Computed values

Ti2SnO6 (space group C222) by AM05 => conventional cell volume (18 atoms) 374.1 Å³
Co₄Cu₅Pt₃ (space group No. 25) by PET-OMat-S (machine-learned potential) => conventional cell volume 152.7 Å³, number of atoms in the cell 12, volume per atom 12.73 Å³
zinc-blende beryllium telluride by PBE0 => unit cell volume 178.9 Å³, number of atoms in the cell 8
BaSrCaTeO6 (space group R3) by HSE06 => cell volume (hexagonal axes) 432.3 Å³, number of formula units Z 3, volume per atom 14.41 Å³
AgCaCl₆Mn (space group No. 163) by r²SCAN+U => cell volume V 433.1 Å³, number of formula units Z 2, volume per atom 24.06 Å³
Cd4ZnSTe4 (space group R3m) by PBEsol => unit cell volume (hexagonal axes) 926.5 Å³, number of atoms in the cell 30, volume per atom 30.88 Å³
O₆PbSnSr₂ (space group No. 8) by vdW-DF => volume of the conventional unit cell (20 atoms) 344.9 Å³, volume per atom 17.24 Å³
zinc metasilicate (ZnSiO₃) (space group No. 161) by PBEsol => volume of the conventional unit cell (hexagonal axes) 252.2 Å³, number of formula units Z 6, volume per atom 8.407 Å³
F₃Li₂Na (space group No. 139) by SevenNet-l3i5 (machine-learned potential) => unit cell volume 123.6 Å³, number of atoms in the cell 12
GeIn₂Te (space group No. 122) by r2SCAN => conventional cell volume (Z = 4) 524.0 Å³
MoTa₄ (space group No. 166) by EAM (force field) => unit cell volume (hexagonal axes, Z = 3) 262.1 Å³
GeMg₂N₄Sn (space group No. 7) by LDA => cell volume 204.2 Å³, number of formula units Z 2